Simulation summary

compound	space group	case	functional	remark	result
C4H14CaN2O7	P-1, #2	mobile holes (h⁺)	HSE06 + spin-orbit coupling	-	thermopower at 600 K for a doping level of 1e+18 cm⁻³ 740 μV K⁻¹; thermopower at 600 K for a doping level of 1e+19 cm⁻³ 541 μV K⁻¹; thermopower at 600 K for a doping level of 1e+20 cm⁻³ 343 μV K⁻¹; thermopower at 600 K for a doping level of 1e+21 cm⁻³ 142 μV K⁻¹
InGaSnF6	P3m1	holes	r²SCAN + spin-orbit coupling	-	thermopower at 300 K for a doping level of 1e+18 cm⁻³ 742 μV K⁻¹; thermopower at 300 K for a doping level of 1e+19 cm⁻³ 544 μV K⁻¹; thermopower at 300 K for a doping level of 1e+20 cm⁻³ 346 μV K⁻¹; thermopower at 300 K for a doping level of 1e+21 cm⁻³ 157 μV K⁻¹
Sr2SnS4	Ama2, #40	manganese substitutional on tin	r²SCAN+rVV10 with HSE06 band edges	further charges may be stable	zero-phonon line for electron capture in charge state 0 1.86 eV
La2Au6Si3	P-62m, #189	-	DFT (r2SCAN)	-	Au–Si nearest-neighbor distance 2.44 Å; La–Au nearest-neighbor distance 3.14 Å